Calculated properties

| crystal | symmetry | method | stiffness coefficient c11 [GPa] | stiffness coefficient c12 [GPa] | stiffness coefficient c13 [GPa] | stiffness coefficient c22 [GPa] | stiffness coefficient c23 [GPa] | stiffness coefficient c33 [GPa] |
|---|---|---|---|---|---|---|---|---|
| YScAu | Pnma | DFT-r2SCAN | 115 | 54.8 | 66.1 | 128 | 59.8 | 131 |